Calculated properties

[r²SCAN] MgZr3O in Cmcm: spectral reflectance R(λ) at 450 nm = 54 %, spectral reflectance R(λ) at 550 nm = 54 %, spectral reflectance R(λ) at 633 nm = 55 %, spectral reflectance R(λ) at 650 nm = 55 %
[r²SCAN] Tm3Al5O12 garnet(110) surface: surface energy per unit area = 2.39 J/m2
[the study of a defect in HSE06 (with r²SCAN's lattice and size correction)] TeO3 in R-3c, Sb-on-Te substitution: HSE06 donor charge transition level below the conduction band minimum = 2.70 eV, HSE06 defect acceptor level above the VBM = 0.82 eV, deepest defect level from the nearest band edge (HSE06) = 0.82 eV
[r²SCAN] C11H11BrO2 in P-1: r²SCAN bandgap excluding SOC = 2.88 eV
[r²SCAN+rVV10] Te86Ge14 glass (remark: a learned potential made the glass; this method failed its lab check; its conductivities tend to be low): κ at 300 K in the Allen-Feldman model = 0.130 W/(m K), thermal diffusivity D at T = 300 K = 0.115 mm²/s
[r²SCAN] MoCr2Ge in P42/mmc: lightness in the CIE L*a*b* color space = 79, color coordinate a* = 0.00, CIELAB b* = 2, C* = 2
[r²SCAN+U] CaCoP4O12 in C2/c: frequency of the highest phonon mode = 1358 1/cm, maximum ω_LO(Γ) = 1344 1/cm, mean phonon frequency = 518 1/cm, θ_D (from mean phonon frequency) = 993 K, widest phononic band gap = 102 1/cm, ZPE = 96.3 meV atom⁻¹
[r²SCAN+rVV10] SrZrAs2 in R3m: hyperbolic bandwidth = 0.10 eV, ⟨ε_2^inter⟩ (800–2500 nm) = 14
[GGA-PBEsol] MgZn3Se2Te2 in P3m1, -1.2% biaxial strain in the (0001) plane: calculated lowest direct band-gap energy E_dir = 0.632 eV
[r²SCAN+rVV10] CaGe5Br12 in C2/m: hull distance = 14 meV atom⁻¹, cohesive energy = 3.08 eV atom⁻¹, volumetric mass density = 4.24 g/cm³
[r²SCAN and r²SCAN+rVV10] BaYCuTe2Se in Cmcm: high-frequency dielectric constant = 7.89, ionic permittivity = 6.62, index of refraction (n) = 2.81, birefringence = 0.131, sub-bandgap reflectance = 0.226, electronic polarizability α_e = 28.6 Å³ per formula unit
[r²SCAN+rVV10] Na2PbCdTe4 in I-4: ΔH_f = -0.53 eV atom⁻¹
[r²SCAN] YCu2Au4Al in R-3m: lightness in the CIE L*a*b* color space = 83, color coordinate a* = 11, CIELAB b* = 9, C* = 15
[r²SCAN+rVV10 shifted to the HSE06 gap] C12H14N2O3S3 in P-1: threshold energy for direct absorption of 1 per micrometer = 3.51 eV, calculated absorption onset relative to the band gap = 0.11 eV, threshold energy for direct absorption of 10 per micrometer = 3.71 eV, α_dir(589 nm) = 0.00 per μm, theoretical maximum power conversion efficiency of a 0.5 μm thick solar cell from direct absorption = 1.1 %
[r²SCAN+rVV10] C10H8ClN3O4 in P21: electron effective mass m* = 7.40 mₑ
[r²SCAN] MgRuAl11 in C2/m: plasma frequency ω_p = 5.27 eV, root mean square (RMS) electron velocity on the Fermi surface = 6.42 ×10⁵ m/s, ρ_0 × λ = 12.6 ×10⁻¹⁶ Ω m², lowest plasma frequency ω_p = 4.47 eV, ω_p,max = 5.66 eV, ρλ along the most favorable axis = 10.9 ×10⁻¹⁶ Ω m²
[r²SCAN] Y3Mg7Cu2 in R-3m: volume per atom = 23.0 Å^3/atom
[r²SCAN] MgBeSe2 in I-42d, at 600 K: median free path ℓ of the phonons that carry heat = 48 nm, median group speed of heat-conducting phonon modes = 2.7 km s⁻¹, median lifetime of heat-carrying phonons = 17 ps
[r²SCAN] Ca2MgSn in P4/mmm: lightness in the CIE L*a*b* color space = 79, color coordinate a* = -2, CIELAB b* = 1, C* = 2
[r²SCAN] CaPdF4 in P21/c: calculated E_g = 2.07 eV
[r²SCAN] RhGaAl4 in I41/amd: electron occupation of the 4d subshell per rhodium atom = 8.6, mean energy of the filled rhodium 4d states measured from the Fermi level = -3.17 eV, electron occupation of the 4s subshell per gallium atom = 1.0, mean energy of the filled gallium 4s states measured from the Fermi level = -6.99 eV, electron occupation of the 4p subshell per gallium atom = 2.6, mean energy of the filled gallium 4p states measured from the Fermi level = -3.51 eV
[r²SCAN] Sc5Pt4Al in P4/mmm: bulk modulus B = 126 GPa
[r²SCAN] ZnP2 in Pna21: average self-force constant of Zn = 117 N/m, average self-force constant of P = 214 N/m
[r²SCAN] Sc3HfPt4 in Pmmm: interband ε_2 at 3 eV = 2.7, interband ε_2 at 5 eV = 19